Computed values

crystal; space group; case; method; calculated band gap [eV]
C16H16CuN4O8; P-1; -; r2SCAN+rVV10; 0.91
Ru7Co; #225; lattice fixed to that of CoNi7; HSE06; 0.00
HfMgAs2(11-20) surface; #166; 5.7-Å-thick slab; r2SCAN+D3(BJ); 0.00
YBiO4; C2/c; (010) surface, 11.0 Å film; HSE06; 2.67